Calculated properties

When R-3m Bi2Se3(0001) on R-3m RbLuS2(0001) is calculated with r2SCAN+rVV10 with HSE06 band edges, the valence offset (film less substrate) is -1.10 eV.
We ran r2SCAN+rVV10 with HSE06 band edges on R-3m MgAl2Se4(0001) on P42/mnm TiO2(110) and found that its valence offset (film less substrate) is 2.34 eV and its conduction offset (film less substrate) is 0.925 eV.